Calculated properties

We ran BEEF-vdW on Ni5 P1 Pt6 (Immm) and found that its magnetic moment per formula unit is 4.15 μB.
We ran r2SCAN on Co2 Fe1 Y2 (Cmce) and found that its total magnetic moment per formula unit is 0.00 μB.
We ran r2SCAN on Hf1 O10 Pb1 Si2 Sr2 (P-1) and found that its total magnetic moment per formula unit is 0.00 μB.
When Cs1 S4 Si1 Y1 (P212121) is calculated with HSEsol, the net magnetic moment per f.u. is 0.00 μ_B.